Formula, Symmetry, Theory, Unit cell volume (Z = 2) [Å³]
tetragonal Ta6AgAu, "P4/mmm, #123", PET-OMAD-S (machine-learned potential), 278.8